DFT results

| Crystal | Symmetry | Method | Hyperbolic window width [eV] | Average interband contribution to Im(ε) in the 800–2500 nm range |
|---|---|---|---|---|
| AuOScY2 | #123 | r²SCAN | 0.00 | 22 |